## Pt4 Sc5 Sn1 in #123
r2SCAN results
enthalpy of formation: -1.16 eV per atom

## C6 Si3 Sn1 Ta2 in #1
PBEsol results
enthalpy of formation: 0.56 eV per atom

## C1 Ge1 Si2 in #160
LAK results
remark: doubtful: it includes the strain energy of another functional's geometry
enthalpy of formation: 0.41 eV per atom

## Ba1 Cu1 P1 in #194
r2SCAN results
enthalpy of formation: -0.89 eV per atom